Simulation summary

| Compound | Symmetry | Functional | Result |
|---|---|---|---|
| Ba3Al3SiGe2 | R32 | PET-MAD-S 1.6 (machine-learned potential) | unit cell volume (hexagonal axes) 758.5 Å³; number of formula units Z 3 |
| rhombohedral GeSe | - | rev-vdW-DF2 | unit cell volume (hexagonal axes, 6 atoms) 138.2 Å³; volume per atom 23.04 Å³ |
| monoclinic CuF2 | - | GGA-PBE | volume of the conventional unit cell (Z = 2) 74.52 Å³; volume per atom 12.42 Å³ |
| BaSrSn | F-43m, No. 216 | DFT-LDA | unit cell volume (Z = 4) 515.4 Å³ |
| Ti2MoWC2N2 | Pm, No. 6 | MACE-MPA-0 (machine-learned potential) | cell volume (8 atoms) 81.11 Å³ |
| Ta2CrFe | Fm-3m, No. 225 | PET-OMat-S (machine-learned potential) | volume of the unit cell (Z = 4) 231.6 Å³ |
| Co2Fe6V3O16(PO4) | C2, No. 5 | r2SCAN+U | unit cell volume 761.6 Å³; number of atoms in the cell 64 |
| TaWMo4RuIr | Pmm2 | GGA-PBEsol | unit cell volume 122.8 Å³; number of atoms in the cell 8 |